DFT results

formula & space group & system & method & remark & result \\
\hline
cubic tripotassium antimonide & Fm$\bar{3}$m, No. 225 & strontium at the potassium position, site 8c at 0.25 0.25 0.25, in the growth that favours it most & r²SCAN+rVV10 with HSE06 band edges & - & formation energy at the VBM for charge state +1 -0.96 eV; formation energy at the VBM for charge state 0 0.49 eV \\
anatase (titanium(IV) oxide) & - & cerium at the titanium position, in the growth that favours it most & r²SCAN with HSE06 band edges & - & formation energy at the VBM for charge state 0 1.95 eV \\
titanium trisulphide & P2$_1$/m, No. 11 & bromine at the sulfur position, site 2e at 0.74 0.25 0.45, in the growth that favours it most & r²SCAN+rVV10 with HSE06 band edges & further charges may be stable & formation energy at the VBM for charge state +1 0.75 eV; formation energy at the VBM for charge state 0 1.75 eV \\
thoreaulite (SnTa$_2$O$_6$) & - & nickel at the tantalum position, in the growth that favours it most & r²SCAN with HSE06 band edges & - & formation energy at the VBM for charge state -1 5.28 eV; formation energy at the VBM for charge state -2 5.36 eV; formation energy at the VBM for charge state -3 5.78 eV \\
Bi2 Ge1 O5 & Cmc2$_1$, No. 36 & nitrogen at the oxygen position, site 4a at 0 0.42 0.77, in the growth that favours it most & r²SCAN with HSE06 band edges & - & formation energy at the VBM for charge state +1 2.42 eV; formation energy at the VBM for charge state 0 3.11 eV; formation energy at the VBM for charge state -1 4.41 eV \\
copper indium aluminum selenide (Cu$_2$InAlSe$_4$) & I$\bar{4}$2m, No. 121 & magnesium at the indium position, in the growth that favours it most & r²SCAN with HSE06 band edges & - & formation energy at the VBM for charge state 0 0.64 eV; formation energy at the VBM for charge state -1 0.72 eV \\
stannite-type Cu$_2$CdGeTe$_4$ & - & aluminum at the germanium position, in the growth that favours it most & r²SCAN+rVV10 with HSE06 band edges & - & formation energy at the VBM for charge state 0 0.48 eV; formation energy at the VBM for charge state -1 0.51 eV \\
O9 P2 Sr2 Ti1 & Cc, No. 9 & titanium-on-strontium antisite, site 4a at 0 0.38 0.5, in the growth that favours it most & r²SCAN with HSE06 band edges & further charges may be stable & formation energy at the VBM for charge state +2 -4.36 eV; formation energy at the VBM for charge state +1 -1.75 eV; formation energy at the VBM for charge state 0 1.94 eV \\
Ga1 La1 O1 S2 & Pbcm, No. 57 & oxygen-on-sulfur antisite, site 4d at 0.34 0.51 0.25, in the growth that favours it most & r²SCAN with HSE06 band edges & - & formation energy at the VBM for charge state -1 3.88 eV; formation energy at the VBM for charge state -2 6.17 eV \\
silver bismuth oxide (Ag$_{25}$Bi$_3$O$_{18}$) & P$\bar{3}$, No. 147 & hydrogen at an interstitial site, in equilibrium with the phases into which the crystal would decompose & r²SCAN with HSE06 band edges & further charges may be stable & formation energy at the VBM for charge state +1 -0.44 eV; formation energy at the VBM for charge state -1 1.53 eV \\
yttrium gallium sulfide (Y$_3$GaS$_6$) & Cmc2$_1$, No. 36 & yttrium-on-gallium antisite, in the growth that favours it most & r²SCAN with HSE06 band edges & - & formation energy at the VBM for charge state 0 1.43 eV; formation energy at the VBM for charge state -1 4.62 eV; formation energy at the VBM for charge state -2 6.75 eV \\
silver zinc indium sulfide (AgZn$_3$InS$_5$) & P1, No. 1 & nitrogen at the sulfur position, site 1a at 0.86 0.13 0.4, in the growth that favours it most & r²SCAN with HSE06 band edges & - & formation energy at the VBM for charge state +1 3.99 eV; formation energy at the VBM for charge state 0 4.11 eV; formation energy at the VBM for charge state -1 4.28 eV \\
Cu2InGaO4 & P-3m1 & F on O's site, site 2d at 1/3 2/3 0.42, in the growth that favours it most & r²SCAN with HSE06 band edges & - & formation energy at the VBM for charge state +1 0.29 eV; formation energy at the VBM for charge state 0 2.08 eV \\
strontium dihydroxide & Pnma, No. 62 & interstitial hydrogen, in the growth that favours it most & r²SCAN with HSE06 band edges & - & formation energy at the VBM for charge state +1 -2.16 eV; formation energy at the VBM for charge state -1 5.82 eV \\
Ge2 Mg1 O7 Sr2 & P$\bar{4}$2$_1$m, No. 113 & nitrogen at the oxygen position, site 2c at 0 0.5 0.82, in the growth that favours it most & r²SCAN with HSE06 band edges & - & formation energy at the VBM for charge state +3 0.49 eV; formation energy at the VBM for charge state +2 0.53 eV; formation energy at the VBM for charge state 0 2.96 eV; formation energy at the VBM for charge state -1 5.37 eV \\
Bi12SiO20 & I23 & interstitial Si, in the growth that favours it most & r²SCAN with HSE06 band edges & - & formation energy at the VBM for charge state +4 -5.17 eV; formation energy at the VBM for charge state +1 2.90 eV \\
diamond-cubic Ge & Fd-3m & Cl on Ge's site, in the growth that favours it most & r²SCAN with HSE06 band edges & further charges may be stable & formation energy at the VBM for charge state +2 3.33 eV; formation energy at the VBM for charge state +1 3.27 eV \\
gamma-trisilicon tetranitride & Fd$\bar{3}$m, No. 227 & hydrogen at an interstitial site, in the growth that favours it most & r²SCAN with HSE06 band edges & - & formation energy at the VBM for charge state +1 0.20 eV; formation energy at the VBM for charge state 0 4.17 eV; formation energy at the VBM for charge state -1 6.19 eV \\
B1 Cl2 K1 O3 Zn2 & R32, No. 155 & missing boron atom, in the growth that favours it most & r²SCAN with HSE06 band edges & - & formation energy at the VBM for charge state +3 3.21 eV; formation energy at the VBM for charge state +2 2.38 eV; formation energy at the VBM for charge state +1 3.08 eV; formation energy at the VBM for charge state 0 5.16 eV; formation energy at the VBM for charge state -1 7.48 eV; formation energy at the VBM for charge state -2 10.41 eV \\
beryllium diphosphide & C2/c, No. 15 & missing beryllium atom, site 8f at 0.08 0.19 0.08, in the growth that favours it most & r²SCAN with HSE06 band edges & further charges may be stable & formation energy at the VBM for charge state -1 2.62 eV; formation energy at the VBM for charge state -2 4.09 eV \\
magnesium mercury zinc sulfide (MgHgZn$_2$S$_4$) & I$\bar{4}$2m, No. 121 & lithium at the zinc position, in the growth that favours it most & r²SCAN with HSE06 band edges & - & formation energy at the VBM for charge state +1 0.91 eV; formation energy at the VBM for charge state 0 1.16 eV; formation energy at the VBM for charge state -1 1.49 eV \\
rubidium sodium aluminum fluoride (Rb$_2$NaAl$_6$F$_{21}$) & C2, No. 5 & magnesium at the aluminum position, site 4c at 0.19 0.72 0.31, in the growth that favours it most & r²SCAN with HSE06 band edges & further charges may be stable; By its imaginary polar vibration the perfect crystal would distort at 0 K, and these numbers are for the undistorted form & formation energy at the VBM for charge state 0 0.27 eV; formation energy at the VBM for charge state -1 3.81 eV \\
palladium diphosphide & C2/c, No. 15 & silicon at the phosphorus position, in the growth that favours it most & r²SCAN with HSE06 band edges & - & formation energy at the VBM for charge state 0 1.16 eV; formation energy at the VBM for charge state -1 1.19 eV \\
2H-YCuO2 & P63/mmc & Cl on O's site, in the growth that favours it most & r²SCAN with HSE06 band edges & - & formation energy at the VBM for charge state +1 0.62 eV; formation energy at the VBM for charge state 0 3.16 eV; formation energy at the VBM for charge state -1 5.89 eV \\